Calculated properties

Formula; Symmetry; Theory; Result
trigonal TaW₄Mo; No. 164; r²SCAN; "unit-cell volume (Z = 1) 96.71 Å³; volume per atom 16.12 Å³"
Mn2SnSb; P63/mmc; r²SCAN; unit-cell volume (Z = 2) 171.7 Å³